DFT results

MACE-MPA-0 (machine-learned potential) run on Nb2Ni3Si4 in P-3m1, #164 finished: cell volume (Z = 1) = 131.2 Å³